| crystal | space group | theory | remark | result |
|---|---|---|---|---|
| monoclinic B7 F64 Gd1 Sb8 | No. 8 | HSE06 | - | computed min. direct gap 6.24 eV |
| tetragonal Hf7 Ni8 Sb4 Sn4 | No. 119 | r²SCAN+rVV10 | - | cell volume per atom 19.0 A^3/atom |
| non-crystalline Si47Te53 | - | r²SCAN with HSE06's shift | a learned potential made the glass | optical constant n at 1550 nm 3.093 |
| monoclinic Ba4 I4 Rh1 | No. 12 | r²SCAN+rVV10 | - | cell volume per atom 43.7 A^3/atom |
| trigonal Al2 C2 Ca1 | No. 164 | MACE-MPA-0 (machine-learned potential) | - | Voigt–Reuss–Hill shear modulus 83.05 GPa; Young's modulus (Voigt–Reuss–Hill average) 203.5 GPa; second-order elastic constant C11 270.3 GPa; second-order elastic constant C12 87.56 GPa; second-order elastic constant C13 49.41 GPa; second-order elastic constant C33 213.7 GPa |
| triclinic C12H14N2O3S | No. 2 | r²SCAN+rVV10 | - | n(N 2p) per atom summed over filled states 3.6; normalized first moment of the occupied N 2p projected density of states about the VBM -6.12 eV; n(S 3p) per atom summed over filled states 4.4; normalized first moment of the occupied S 3p projected density of states about the VBM -1.23 eV |
| rhombohedral Cr1 In1 O3 | No. 148 | r2SCAN | - | bulk elastic modulus 201 GPa |
| monoclinic C2 N1 Se3 Zr6 | No. 12 | r2SCAN | - | mean ε2 over 800–2500 nm (interband only, no Drude term) 21 |